Computed values

Y2Pd3AlSi4 [P-4m2] by r2SCAN meta-GGA -> real part of the dielectric function at 633 nm 4.9, ε″(633 nm) 17